Calculated properties

r2SCAN+U shifted to the HSE06 gap run on TaV(PO4)3 [R3c] finished: theoretical energy difference ΔE (absorption onset minus band gap) = 0.22 eV, energy at which direct absorption first reaches 10 per micrometre = 4.14 eV, direct absorption coefficient at 589 nm = 0.00 per μm, ideal PCE at 0.5 μm absorber thickness (direct transitions only) = 3.1 %
r2SCAN+rVV10 run on CaCN2(01-12) deposited on Cu2ZnGeSe4(001) finished: work per unit area to separate the interface into two free surfaces = 0.58 J m-2, minimum interfacial distance = 2.05 angstrom, interface dipole potential step ΔV = -1.18 eV
DFT-PBEsol run on Fr3Rb2AgSbP [R3m] finished: directionally averaged hole effective mass (harmonic mean) = 0.890 mₑ
DFT-r2SCAN run on Rb3MgH5 [I4/mcm] finished: hole effective mass in the ab plane = 1.5 mₑ, c-axis hole effective mass = 1.3 mₑ
DFT-r2SCAN run on Zr3Ni4Bi2Sb2 [I-42m] finished: energy above the convex hull = 0.0 meV atom⁻¹, cohesive energy per atom = 4.72 eV/atom, density ρ = 8.50 g/cm^3, spin-orbit-corrected formation energy per atom = -0.574 eV/atom
DFT-PBEsol run on Lu2TlF7 [Cmmm] (remark: doubtful) finished: directionally averaged hole effective mass (harmonic mean) = 4.805 mₑ
DFT-r2SCAN run on La2BiCuS5 (101) [Pnma], top layer LaS, then Bi, from the bulk band edges finished: surface electron affinity = 3.9 eV
SCAN+rVV10 run on C16H12N8Se2 [P-1] finished: theoretical smallest direct gap = 2.126 eV
DD-RSH-CAM run on zinc silicate phase II, antisite silicon on the zinc sublattice (SiZn) (remark: further charges may be stable) finished: (+2/0) defect level above the top of the valence band = 6.19 eV, (+2/0) defect level below the bottom of the conduction band = 0.62 eV
DFT-r2SCAN run on Sc3Zr3FeTe2 [P-62m] finished: net magnetic moment μ = 0.0 Bohr magnetons per atom
DFT-r2SCAN run on BiAuF6 [P41212] finished: distance between the nearest gold and fluorine atoms = 1.93 angstrom, distance between the nearest bismuth and fluorine atoms = 2.20 angstrom
DFT-r2SCAN run on Zn5In [P4/mmm] finished: formation energy from the elements = 0.1 eV/atom
DFT-r2SCAN run on La2Ru2Zn [Immm] finished: lowest q = 0 optical phonon frequency ν_opt (minus sign if imaginary) = 55.80 cm-1
DFT-r2SCAN run on V12Sn3Sb [Pmmm] finished: DOS(E_F) (with SOC) = 0.61 per eV per atom
the study of a defect (r2SCAN, along one configuration coordinate) run on layered perovskite calcium pyroniobate [P21], silicon atom occupying a niobium lattice site (SiNb) finished: full width at half-maximum (FWHM) of the defect-related PL band at 300 K = 0.79 eV, defect Huang-Rhys factor S = 30.3
DFT-r2SCAN run on Mg6Ir11B5 [Pmm2] finished: number of 5d electrons per iridium atom in filled states = 8.1, occupied Ir 5d band center relative to the Fermi level = -3.16 eV, number of 2p electrons per boron atom in filled states = 2.6, occupied B 2p band center relative to the Fermi level = -5.09 eV
r2SCAN with HSE06 band edges run on chalcopyrite cadmium silicon arsenide [I-42d], antisite arsenic on the silicon sublattice (AsSi), at the allowed chemical potentials that minimize its formation energy finished: charge-state +1 formation energy (E_F at the VB maximum) = 0.13 eV, charge-state 0 formation energy (E_F at the VB maximum) = 1.14 eV, charge-state -1 formation energy (E_F at the VB maximum) = 2.37 eV, charge-state -2 formation energy (E_F at the VB maximum) = 4.32 eV
r2SCAN+rVV10 run on LiGaBr3 [P21/m] finished: energy above the convex hull = 0.0 meV atom⁻¹, cohesive energy per atom = 3.05 eV/atom, density ρ = 3.97 g/cm^3
r2SCAN+rVV10 run on amorphous 58SnO2·27ZnO·15WO3 (remark: a learned potential made the glass; this method failed its lab check; its conductivities tend to be low) finished: κ_AF(100 K) = 0.398 W/mK, κ_AF(150 K) = 0.524 W/mK, κ_AF(200 K) = 0.609 W/mK, κ_AF(250 K) = 0.669 W/mK, κ_AF(400 K) = 0.765 W/mK, κ_AF(500 K) = 0.795 W/mK
r2SCAN+rVV10 run on Ba2ZnSi2S7 [C2/c] finished: density-of-states mass of conduction electrons = 0.59 mₑ, effective density of states at the conduction band edge at 300 K = 1.1e+19 per cm³, ΔE to next CB = 0.18 eV, effective hole mass = 1.4 mₑ, valence-band density-of-states effective mass = 2.0 mₑ, effective DOS N_v (T = 300 K) = 6.9e+19 per cm³
r2SCAN+U run on CsGaUI6 [P-31c] finished: net magnetic moment μ = 0.0 Bohr magnetons per atom
r2SCAN+U run on CoFeO(PO4) [Pnma] finished: electron effective mass = 29.00 mₑ
PBEsol+DMFT run on Hf2RhAl3 [R-3m], germanium atom occupying an aluminum lattice site (GeAl), 16.7% Ge doping finished: largest lasting magnetic moment of any d shell in the paramagnetic regime = 0.060 μ_B, largest instantaneous d-shell moment m_inst = 1.180 μ_B
r2SCAN+rVV10 run on Ba2GeSe4 [P21/m] finished: 46 component of the elastic stiffness tensor in Voigt notation = -2.7 GPa
r2SCAN+DMFT at 600 K with a fixed double counting run on Fe2Ni3Si3 [Cmcm], double counting: fixed, bands: r2scan, kelvin: 600 finished: magnetic-ion share of the DMFT DOS at the gap edge where that share is smaller (0 if gapless or if a wide band sets the gap) = 0.00 %
DFT-r2SCAN run on Cu6TiMoSe8 [P-42m] finished: reflectivity at 450 nm = 33 %, reflectivity at 550 nm = 31 %, reflectivity at 633 nm = 28 %, reflectivity at 650 nm = 28 %
DFT-r2SCAN run on Mo2Mn3Fe [P63/mmc] finished: volume-normalized absorption cross section of a small nanosphere in water (400–700 nm) = 8.2 μm²/μm³, volume-normalized absorption cross section of a small nanosphere in water (700–1350 nm) = 3.0 μm²/μm³
DFT-r2SCAN run on Nb2Pd3Se8 [Pbam], hole self-trapping (remark: no self-trapped carrier was found) finished: polaron self-trapping energy = 0.00 eV
optB88-vdW run on L10 NiPd finished: density of states within about 0.2 eV of the Fermi energy = 1.650 states/eV per atom, mean magnitude of the group velocity on the Fermi surface = 2.712 10⁵ m/s, degree of spin polarisation around E_F = -76.09 %, largest local magnetic moment (spin contribution) = 0.774 μ_B
HSE06+D3 run on YTeBr [Pmmn], biaxial ε_∥ = -1%, (001) plane finished: lowest q = 0 optical phonon frequency ν_opt (minus sign if imaginary) = 46.10 cm-1
DFT-r2SCAN run on YAu2Zn2Ga2 [R-3m] finished: resistivity–mean free path product along the worst axis = 19.6 ×10⁻¹⁶ Ω m²
r2SCAN+rVV10 with HSE06 band edges run on SrAg5(11-21)/Ba3SiO5(110) interface (remark: this method failed a lab check: a barrier's change between two metals on one substrate) finished: Schottky barrier to the conduction band = 2.37 eV, Schottky barrier to the valence band = 2.57 eV